Simulation summary

According to r²SCAN+U, a (10-1) slab of Cu3VO4 (C2/c) (on: cation) has an E_ads (CO, metal/metalloid ion site) of -1.51 eV, an E_ads (H2O, metal/metalloid ion site) of -1.00 eV and a cation-site adsorption energy of CO relative to that of H2O of -0.51 eV.